Hf2MgNa2S6 in C2/m, #12 was studied in r2SCAN, where its electron DOS effective mass equals 1.0 m₀, its effective conduction band density of states (300 K) equals 2.7e+19 cm⁻³, its ΔE to next CB equals 0.43 eV, its hole effective mass mh* equals 0.80 m₀, its density of states effective mass of holes equals 2.0 m₀ and its effective density of states in the valence band at 300 K equals 7.2e+19 cm⁻³.

Ca6N3IF2 in P-3m1, #164 was studied in r2SCAN, where its electron DOS effective mass equals 0.48 m₀, its effective conduction band density of states (300 K) equals 8.5e+18 cm⁻³, its ΔE to next CB equals 0.38 eV, its hole effective mass mh* equals 1.1 m₀, its density of states effective mass of holes equals 2.2 m₀ and its effective density of states in the valence band at 300 K equals 8.1e+19 cm⁻³.